DFT results

magnesium molybdenum nitride (Mg₃MoN₄) (space group C2/m, no. 12) by DFT (PBEsol) => unit-cell volume 385.9 Å³, number of atoms in the cell 32
CdBe31Te32 (space group P-43m) by HSE06 hybrid DFT => unit-cell volume (Z = 1) 1451 Å³
RhIn (space group P63/mmc) by DFT-LDA => unit-cell volume (Z = 2) 73.11 Å³, volume per atom 18.28 Å³
MgO (space group Fm-3m) by DFT (PBE) => unit-cell volume (8 atoms) 76.75 Å³
BaAgAsSe₃ (space group P2₁/m, no. 11) by SevenNet-l3i5 (machine-learned potential) => unit-cell volume 320.7 Å³, number of formula units Z 2
Ti-Pt-Be compound Ti₈Pt₅Be₁₁ (space group Pmm2, no. 25) by r2SCAN meta-GGA => unit-cell volume (Z = 1) 300.7 Å³, volume per atom 12.53 Å³
bismuth telluride (space group Cm, no. 8) by optB86b-vdW => unit-cell volume (10 atoms) 351.3 Å³
In₄N₂AsSb (space group Pmm2, no. 25) by BEEF-vdW => unit-cell volume 191.0 Å³, number of formula units Z 1
Rb2MgZnAu2Te4 (space group C222) by HSE06 hybrid DFT => unit-cell volume 693.8 Å³, number of formula units Z 2
BaSrZn₂O₂S₂ (space group P3m1, no. 156) by r2SCAN meta-GGA => unit-cell volume 162.3 Å³, number of formula units Z 1, volume per atom 20.29 Å³
Fe-Co compound FeCo₂ (space group I4/mmm, no. 139) by CHGNet 0.3.0 (machine-learned potential) (remark: doubtful: it relaxed to a cell whose proportions differ from the given one's by over 8%) => unit-cell volume 66.25 Å³, number of atoms in the cell 6
ZrWGe₂Si₂ (space group C2, no. 5) by DFT (PBE) => unit-cell volume (Z = 2) 193.8 Å³, volume per atom 16.15 Å³
TiWCoPtSi4 (space group Cm) by r2SCAN meta-GGA => unit-cell volume (32 atoms) 445.4 Å³, volume per atom 13.92 Å³
pyrite-type platinum diantimonide (space group Pa3̄, no. 205) by HSEsol => unit-cell volume 263.9 Å³, number of formula units Z 4, volume per atom 21.99 Å³
TaP (space group P-6m2) by PET-OMat-S (machine-learned potential) => unit-cell volume 31.88 Å³, number of atoms in the cell 2
Tm-Ni-Al compound Tm₂Ni₂Al (space group Immm, no. 71) by r2SCAN meta-GGA (remark: doubtful) => unit-cell volume (Z = 2) 182.0 Å³
potassium barium cadmium arsenide (KBaCd₃As₃) (space group P4/nmm, no. 129) by r2SCAN meta-GGA => unit-cell volume (16 atoms) 430.4 Å³, volume per atom 26.90 Å³
bismuth gallium tin telluride (Bi₂GaSnTe₆) (space group P2₁/m, no. 11) by r2SCAN+rVV10 => unit-cell volume 2668 Å³, number of atoms in the cell 80, volume per atom 33.35 Å³
SnGeS₃ (space group P2₁/c, no. 14) by rev-vdW-DF2 => unit-cell volume (20 atoms) 486.4 Å³
KLiGeF₆ (space group F4̄3m, no. 216) by r2SCAN meta-GGA => unit-cell volume 467.6 Å³, number of formula units Z 4
cobalt nickel silicide (Co₃NiSi₄) (space group R3, no. 146) by PET-OMat-S (machine-learned potential) => unit-cell volume (hexagonal axes, Z = 3) 263.0 Å³
copper silver bromide (Cu₃AgBr₄) (space group P4̄3m, no. 215) by PET-MAD-S 1.6 (machine-learned potential) => unit-cell volume 194.2 Å³, number of formula units Z 1, volume per atom 24.27 Å³
silver aluminum selenide (AgAl₅Se₈) (space group P4̄2m, no. 111) by r2SCAN meta-GGA => unit-cell volume 350.4 Å³, number of formula units Z 1
PaO2I (space group P-3m1) by r2SCAN+rVV10 => unit-cell volume 150.9 Å³, number of atoms in the cell 8
InVO4 (space group Cmcm) by MACE-MPA-0 (machine-learned potential) => unit-cell volume 346.8 Å³, number of atoms in the cell 24
AuI₂Br (space group P2₁/c, no. 14) by r2SCAN+D4 => unit-cell volume (Z = 4) 585.0 Å³
YInS3 (space group P21/m) by r2SCAN meta-GGA => unit-cell volume (10 atoms) 278.1 Å³
molybdenum gallium boride (MoGa₂B) (space group P2/c, no. 13) by r2SCAN meta-GGA => unit-cell volume 466.9 Å³, number of formula units Z 8, volume per atom 14.59 Å³
zirconium nitride (space group P6₃/mmc, no. 194) by rev-vdW-DF2 => unit-cell volume 48.00 Å³, number of formula units Z 2, volume per atom 12.00 Å³
fluorite-type lutetium dihydride (space group Fm3̄m, no. 225) by AM05 => unit-cell volume 122.6 Å³, number of atoms in the cell 12
Pb₅HgSe₃Te₃ (space group P3m1, no. 156) by PET-MAD-S 1.6 (machine-learned potential) => unit-cell volume 375.3 Å³, number of formula units Z 1, volume per atom 31.28 Å³
barium lead tungsten oxide (Ba₂PbWO₆) (space group C2/m, no. 12) by DFT (PBEsol) => unit-cell volume 317.7 Å³, number of formula units Z 2, volume per atom 15.88 Å³